According to r²SCAN+rVV10, Cs₂SnTe₂Se (C2/m) has an energy above the convex hull of 4 meV/atom, a cohesive energy of 3.08 eV per atom, a density ρ of 4.50 g/cm³ and a SOC-corrected formation energy of -0.954 eV per atom.

According to r²SCAN, the Sm₅NiBi₂ (112) surface (I4/mcm) has a work function of 3.2 eV.

At the r²SCAN level, Mg₂Pt₃Al (Cmmm) shows a Pt 5d partial density of states at the Fermi level per eV per Pt atom of 0.13 and an Al 3p partial density of states at the Fermi level per eV per Al atom of 0.26.

According to r²SCAN+U, SrCu(SeO4)2 (P-1) has a net magnetization of 0.076 T.

At the r²SCAN+rVV10 shifted to the HSE06 gap level, MnP₂S₆ (R3) shows a calculated offset of the absorption onset above the band gap of 0.19 eV, a direct absorption onset at α = 10 μm⁻¹ of 1.48 eV, a linear absorption coefficient (direct transitions, 589 nm) of 27 per μm and an ideal PCE at 0.5 μm absorber thickness (direct transitions only) of 26.4 %.

At the r²SCAN level, AlPO4 (P21) shows a shear modulus of 20.4 GPa, an elastic modulus (E) of 43.8 GPa, a Poisson's coefficient ν of 0.07, a density ρ of 2.20 g/cm³, a B of 15.8 GPa and a universal elastic anisotropy index of 1.1. As measured, AlPO4 (berlinite, P3121) has a shear modulus of 33 GPa (single crystal, 298 K, isotropic average) and a bulk modulus of 29.3 GPa (298 K, adiabatic, constant electric field). As measured, AlPO4 (phase not stated) has a density of 2566 kg/m³ (298 K). As measured, AlPO4 (α-quartz type, P3121) has a Poisson's ratio of 0.09 (298 K, Hill average from single-crystal constants, ultrasonic pulse).

According to r²SCAN+rVV10, MnC6N2H4Br2 (P21) has a conduction-band effective mass of 5.40 mₑ.

At the r²SCAN level, Ag₂SeS₄ (P1) shows an enthalpy of formation of 0.0 eV per atom.